Within HSE06+D3(BJ), Cl2 P1 Rh1 (space group P3m1) is found to have a volume of the unit cell (4 atoms) of 76.37 Å³ and a volume per atom of 19.09 Å³. Gd5 Pt3 (space group P6<sub>3</sub>/mcm) was studied in r²SCAN, where its unit-cell volume equals 397.6 Å³, its number of atoms in the cell equals 16 and its volume per atom equals 24.85 Å³. Within PET-OMat-S (machine-learned potential), Ni4 Si3 V1 (space group P4/mmm) is found to have a unit cell volume (Z = 1) of 91.32 Å³. ZrNbV4 (space group Cm) was studied in HSE, where its unit cell volume (48 atoms) equals 747.0 Å³. Within GGA-PBEsol, Ga2Al2SbP3 (space group P3m1) is found to have a volume of the unit cell of 178.2 Å³ and a number of formula units Z of 1. N4 Ti3 (space group Pnma) was studied in HSE, where its unit-cell volume equals 275.2 Å³ and its number of formula units Z equals 4. ordered W<sub>0.5</sub>Mo<sub>0.5</sub>Te<sub>2</sub> (space group Pmma) was studied in rev-vdW-DF2, where its volume of the conventional unit cell (12 atoms) equals 318.5 Å³ and its volume per atom equals 26.54 Å³. Cu3 Nb4 (space group P6/mmm) was studied in MACE-MPA-0 (machine-learned potential), where its cell volume V (Z = 1) equals 108.2 Å³. La3ZnCdSn2 (space group Imm2) was studied in HSE, where its unit cell volume equals 419.5 Å³ and its number of formula units Z equals 2. As1 Ga6 N5 (space group P31m) was studied in GGA-PBEsol, where its unit cell volume equals 154.0 Å³ and its number of formula units Z equals 1. Ru (space group Fm-3m) was studied in GGA-PBE, where its cell volume equals 54.90 Å³ and its number of atoms in the cell equals 4. Al3PAs2 (space group I-4m2) was studied in GGA-PBE, where its unit cell volume equals 271.0 Å³, its number of atoms in the cell equals 12 and its volume per atom equals 22.58 Å³.